PET-MAD-S 1.6 (machine-learned potential) predicts that CdO (Fm-3m) has a volume of the conventional unit cell of 104.1 Å³, a number of atoms in the cell of 8 and a volume per atom of 13.01 Å³.
WC gives GeNi2Si (P2_1/c) a unit-cell volume of 202.0 Å³ and a number of formula units Z of 4.
PBE predicts that β-N2SZr2 (remark: doubtful) has a volume of the conventional unit cell of 145.8 Å³ and a number of formula units Z of 2.
r²SCAN gives YCuTe2 (P3m1) a unit cell volume (Z = 1) of 112.8 Å³.
r2SCAN+rVV10 predicts that TiMoBi (Cmcm) has a cell volume V of 253.6 Å³ and a number of atoms in the cell of 12.
PBEsol predicts that C4N4TaV3Zr4 (P3m1) has a conventional cell volume of 174.1 Å³ and a number of atoms in the cell of 16.
PET-OMat-S (machine-learned potential) predicts that the copper magnesium cadmium arsenide Cu3Mg2CdAs4 (P-42m) has a volume of the unit cell of 207.1 Å³ and a number of formula units Z of 1.
PET-OMat-S (machine-learned potential) predicts that Nb2Ni3 intermetallic (I4/mmm) has a cell volume V (10 atoms) of 138.8 Å³ and a volume per atom of 13.88 Å³.
PBE gives the indium selenide InSe (Pnnm) a unit cell volume (8 atoms) of 230.1 Å³.
HSE06 predicts that BaSrNi2Zn2Ge4 (C222) has a cell volume of 389.4 Å³ and a number of atoms in the cell of 20.
PBEsol gives LaNi4Co (Cmmm) a volume of the unit cell of 164.6 Å³ and a number of atoms in the cell of 12.
PBE predicts that PdNiGe2 (Pmn21) has a unit-cell volume of 124.0 Å³ and a number of formula units Z of 2.
PBEsol gives As7Nb2PTa2 (P1) a unit cell volume of 208.6 Å³, a number of formula units Z of 1 and a volume per atom of 17.38 Å³.
r²SCAN gives V4ZnSnC2 (P-6m2) a unit cell volume (Z = 1) of 101.1 Å³.
r²SCAN gives GeO8SiZr2 (C2/m) a volume of the conventional unit cell of 257.2 Å³ and a number of atoms in the cell of 24.
MACE-MPA-0 (machine-learned potential) gives BaZn2Bi2 intermetallic (Fmmm) a conventional cell volume of 581.8 Å³ and a number of atoms in the cell of 20.
PBEsol predicts that Mg4AgAu5InHg (P2/m) has a unit-cell volume of 214.9 Å³ and a number of formula units Z of 1.
PBEsol predicts that InO4P (Cmmm) has a unit cell volume (12 atoms) of 120.2 Å³.
PET-MAD-S 1.6+D3(BJ) (machine-learned potential) gives AlCuSSe (P-4) a volume of the unit cell of 313.3 Å³, a number of atoms in the cell of 16 and a volume per atom of 19.58 Å³.
r2SCAN+rVV10 predicts that the molybdenum technetium bromide MoTcBr7 (Cm) has a unit-cell volume (Z = 2) of 546.8 Å³ and a volume per atom of 30.38 Å³.
PBEsol predicts that IrPt2Al2 intermetallic (C2/m) has a cell volume V of 150.0 Å³, a number of atoms in the cell of 10 and a volume per atom of 15.00 Å³.
r²SCAN gives the cobalt palladium silicide CoPdSi (P4/nmm) a volume of the conventional unit cell of 81.02 Å³ and a number of formula units Z of 2.
rVV10 gives Hg7Sn (Fm-3m) a volume of the conventional unit cell of 882.6 Å³, a number of atoms in the cell of 32 and a volume per atom of 27.58 Å³.
r2SCAN+rVV10 gives C4H12N6O3 (P-1) a unit-cell volume of 424.5 Å³ and a number of atoms in the cell of 50.
r²SCAN gives the barium calcium zinc germanide BaCa3Zn4Ge4 (C2/m) a conventional cell volume of 556.5 Å³ and a number of formula units Z of 2.
HSE06 gives Pb5S5SeSn (Pm) a conventional cell volume of 322.2 Å³, a number of formula units Z of 1 and a volume per atom of 26.85 Å³.
PET-OMAD-S (machine-learned potential) gives Ge2Pb3SeTe4 (R3m) a cell volume (hexagonal axes, 30 atoms) of 875.9 Å³ and a volume per atom of 29.20 Å³.
GFN1-xTB (tight binding) gives Sn3Si (P3m1) a unit cell volume of 122.7 Å³ and a number of atoms in the cell of 4.
PBEsol gives the cesium lithium rhodium chloride Cs2LiRhCl6 (P-3m1) a unit-cell volume of 263.7 Å³ and a number of atoms in the cell of 10.
GFN1-xTB (tight binding) predicts that GeSi (P6_3/mmc) has a volume of the unit cell of 74.30 Å³, a number of atoms in the cell of 4 and a volume per atom of 18.57 Å³.
PBEsol predicts that the iron nickel boride FeNiB2 (Amm2) has a volume of the unit cell of 62.08 Å³ and a number of formula units Z of 2.
MACE-MPA-0 (machine-learned potential) gives LiRh intermetallic (P-6m2) a unit cell volume of 26.76 Å³ and a number of formula units Z of 1.